SnScTlCl<sub>6</sub> (P312) / HSE06 / computed band gap: 4.00 eV
As<sub>2</sub>TeSe<sub>2</sub> (R3m) / r²SCAN and r²SCAN+rVV10 (remark: signs depend on the cell's orientation) / Pockels coefficient (r51): -14.8 pm/V / Pockels coefficient (r33): -7.75 pm/V / Pockels coefficient (r22): 3.47 pm/V / Pockels coefficient (r13): -0.25 pm/V
Ga<sub>2</sub>Mn<sub>3</sub>NbC<sub>2</sub> (P3m1) / r2SCAN / elastic constant (C11): 265 GPa / elastic constant (C12): 77.1 GPa / elastic constant (C13): 89.5 GPa / elastic constant (C33): 280 GPa / elastic constant (C44): 109 GPa / elastic constant (C14): -6.4 GPa
botallackite (Cu<sub>2</sub>O<sub>3</sub>H<sub>3</sub>Cl) / r²SCAN+rVV10 / elastic constant (C44): 20.5 GPa / elastic constant (C55): 16.0 GPa / elastic constant (C66): 31.5 GPa / elastic constant (C15): -0.7 GPa / elastic constant (C25): -0.2 GPa / elastic constant (C35): -3.6 GPa
half-Heusler ScPtSb (F-43m) / r2SCAN / rms displacement along one axis at 298 K (Sc): 0.071 Å / rms displacement along one axis at 298 K (Pt): 0.072 Å / rms displacement along one axis at 298 K (Sb): 0.067 Å
AgKSO<sub>4</sub> (I-4) / PBEsol / formation energy: -1.41 eV per atom
IrCs<sub>3</sub>H<sub>6</sub> (Fm-3m) / r2SCAN / volume: 18.8 Å³ per atom
SbO2F (Cc) / r²SCAN shifted to the HSE06 gap / refractive index at 589 nm (at 8° from c): 1.84 / refractive index at 589 nm (along b): 1.88 / refractive index at 589 nm (nearly perpendicular to the bc plane): 1.95
PbCd(SeO4)2 (R-3) / r2SCAN / field gradient Vzz (Pb): -2.11 ×10²¹ V/m² / field gradient's asymmetry (Pb): 0.00 / field gradient Vzz (Cd): -1.98 ×10²¹ V/m² / field gradient's asymmetry (Cd): 0.00 / field gradient Vzz (Se): -1.28 ×10²¹ V/m² / field gradient's asymmetry (Se): 0.00
La5YN5 (C2/m) / r2SCAN / formation energy: -1.42 eV per atom
PbTl deposited on amorphous Al<sub>2</sub>O<sub>3</sub> / r2SCAN (remark: a learned potential made the glass; this method failed a lab check: effective work function on HfO₂) / effective work function: 3.887 eV
InLa<sub>5</sub> (P-62m) / r2SCAN / reflectance (450 nm): 69 % / reflectance (550 nm): 71 % / reflectance (633 nm): 68 % / reflectance (650 nm): 68 %
zircon-type CeSiO<sub>4</sub>, aluminum dopant on a silicon site (AlSi) / HSE06 / transition level above valence band (+1/0): 0.28 eV / transition level below conduction band (+1/0): 2.90 eV / transition level above valence band (0/-1): 0.47 eV / transition level below conduction band (0/-1): 2.71 eV
CuNaC<sub>2</sub> (P4/mmm), +1% uniaxial strain along [100] / PBEsol / energy relative to the unstrained cell: 0.195 meV/atom / uniaxial stress, positive in tension: 0.367 GPa
wurtzite InSb (P63mc), (21-30) surface, ending in InSb over InSb, from the bulk band edges / HSE06 / surface electron affinity: 4.36 eV; vs experimental value: InSb (zincblende, F-43m): surface electron affinity = 4.59 eV (298 K)
GaSr<sub>2</sub>AsTe<sub>5</sub> (Cmc2<sub>1</sub>) / r²SCAN+rVV10 shifted to the HSE06 gap / refractive index at long wavelengths: 3.38 / electronic permittivity: 11.4 / refractive index at 589 nm: 5.06 / birefringence at long wavelengths: 0.550 / birefringence at 589 nm: 2.584 / onset of direct absorption at 1 per μm: 1.61 eV
Tc2PdPt8 (C2/m) / r²SCAN, harmonic / top of the phonon spectrum by r2SCAN: 225 cm⁻¹ / lowest phonon among the waves that double the cell (negative if imaginary) by r2SCAN: 44 cm⁻¹ / ratio of the lowest phonon gap's upper edge to its lower (1 if there is no gap) by r2SCAN: 1 / root-mean-square displacement of Pt along one axis at 0 K by r2SCAN: 0.02786 Å / mean force constant of Pt by r2SCAN: 201 N/m / root-mean-square displacement of Pt along one axis at 298 K by r2SCAN: 0.06 Å
GaNi<sub>2</sub>O<sub>4</sub> (Fd-3m) / HSE06 / computed gap of one spin: 4.96 eV
Pb<sub>6</sub>Se<sub>5</sub> (C2/m), (10-1) surface / r²SCAN+rVV10 / surface ionization energy: 3.94 eV
AlNbTiN (P-6m2) / r2SCAN / formation energy: -1.07 eV per atom
SnCoSb (F-43m) / r2SCAN / colour CIELAB (L*): 73 / colour CIELAB (a*): 1 / colour CIELAB (b*): 0.00 / colour CIELAB (C*): 1
CuAg<sub>3</sub>F<sub>6</sub> (P-1) / r²SCAN+U / mean Bader basin volume (Ag): 17.0 Å³ / mean Bader basin volume (Cu): 8.4 Å³ / mean Bader basin volume (F): 12.2 Å³
LiCaN (Pnma) / r²SCAN shifted to the HSE06 gap / refractive index at long wavelengths: 2.25 / electronic permittivity: 5.08 / refractive index at 589 nm: 2.43 / birefringence at long wavelengths: 0.101 / birefringence at 589 nm: 0.103 / onset of direct absorption at 1 per μm: 2.81 eV
CdPdLi<sub>4</sub> (Cmcm) / r2SCAN / states at the Fermi level: 0.34 per eV per atom